According to r2SCAN+U, CuPdTeO$_{6}$ (C2/c) has an electrons per atom (filled shells, Cu 3d) of 9.1, a band centre from the valence band top (filled shells, Cu 3d) of -3.88 eV, an electrons per atom (filled shells, Pd 4d) of 7.8, a band centre from the valence band top (filled shells, Pd 4d) of -3.94 eV, an electrons per atom (filled shells, Te 5s) of 0.7 and a band centre from the valence band top (filled shells, Te 5s) of -9.85 eV.